DFT results

compound & symmetry & method & result \\
\hline
TlLu$_{7}$Ge$_{4}$O$_{20}$ & Pc, No. 7 & r2SCAN & conventional cell volume 885.1 Å³; number of formula units Z 2 \\
Nd2O2S & P-3m1 & MACE-MPA-0 (machine-learned potential) & unit cell volume (5 atoms) 93.30 Å³ \\
MnCoZn6 & Fm-3m & r2SCAN & unit cell volume (Z = 4) 424.7 Å³; volume per atom 13.27 Å³ \\
HfGeN$_{2}$O & I4mm, No. 107 & PBEsol & conventional cell volume (Z = 2) 152.6 Å³ \\
TaCoGe & P6$_{3}$mc, No. 186 & r2SCAN & cell volume V 86.16 Å³; number of atoms in the cell 6 \\
Zn3Se2Te & Imm2 & HSE06 & unit cell volume (Z = 2) 300.1 Å³ \\
TiTaRu$_{2}$ & Cmcm, No. 63 & PET-OMat-S (machine-learned potential) & volume of the unit cell (16 atoms) 244.8 Å³ \\
CaAl2Bi2 & R-3m & N12 & cell volume V (hexagonal axes, Z = 3) 445.7 Å³ \\
Ba3In2O6 & I4/mmm & r2SCAN & conventional cell volume 383.2 Å³; number of atoms in the cell 22 \\
MgSb$_{2}$O$_{4}$ & P4$_{2}$/mbc, No. 135 & r2SCAN & unit cell volume 430.9 Å³; number of atoms in the cell 28; volume per atom 15.39 Å³ \\
Li2GeN2 & P21/c & r2SCANh & unit-cell volume (Z = 4) 198.6 Å³ \\
YGeTe3 & C2/m & r2SCAN+rVV10 & unit cell volume 633.4 Å³; number of atoms in the cell 20; volume per atom 31.67 Å³ \\
L12 Ni3Sn & Pm-3m & r2SCAN+rVV10 & volume of the conventional unit cell 49.63 Å³; number of atoms in the cell 4; volume per atom 12.41 Å³ \\
TiS2 & P-3m1 & optB88-vdW & unit cell volume (Z = 1) 57.74 Å³ \\
elpasolite Cs$_{2}$NaTlF$_{6}$ & - & PBE & cell volume 777.2 Å³; number of formula units Z 4 \\
cubic GaAs & - & WC & cell volume 185.0 Å³; number of atoms in the cell 8 \\
CsRb$_{2}$Ag$_{3}$P$_{2}$ & R$\bar{3}$m, No. 166 & HSE06 & cell volume (hexagonal axes) 723.4 Å³; number of atoms in the cell 24; volume per atom 30.14 Å³ \\
Fe$_{3}$Co$_{2}$Ir$_{3}$ & R$\bar{3}$m, No. 166 & r2SCAN & volume of the conventional unit cell (hexagonal axes) 312.7 Å³; number of formula units Z 3; volume per atom 13.03 Å³ \\
Li$_{2}$MgGeTe$_{4}$ & I$\bar{4}$, No. 82 & r2SCAN+rVV10 & volume of the conventional unit cell 496.0 Å³; number of atoms in the cell 16; volume per atom 31.00 Å³ \\
CuAg & P$\bar{6}$m2, No. 187 & SevenNet-0 (machine-learned potential) & volume of the unit cell 30.47 Å³; number of formula units Z 1; volume per atom 15.23 Å³ \\
Cd$_{2}$OS & Cmc2$_{1}$, No. 36 & HSE06 & cell volume 305.3 Å³; number of formula units Z 4; volume per atom 19.08 Å³ \\
Nb$_{5}$Cr & Cmmm, No. 65 & r2SCAN & unit cell volume 203.5 Å³; number of atoms in the cell 12; volume per atom 16.96 Å³ \\
Ti$_{4}$BC$_{3}$ & Cm, No. 8 & PBEsol & unit-cell volume (Z = 2) 152.0 Å³; volume per atom 9.500 Å³ \\
MnGeAs$_{2}$ & I$\bar{4}$2d, No. 122 & r2SCAN+D3 & volume of the unit cell (16 atoms) 368.5 Å³ \\